DFT results

LiAuCl2 (space group P42/mcm)
functional: rev-vdW-DF2
mass density: 4.43 g/cm³

NiCo3Th4Sr (space group #59)
functional: r2SCAN+rVV10
mass density: 9.81 g/cm³
E_coh: 5.41 eV per atom
total DOS at the Fermi energy: 0.66 per eV per atom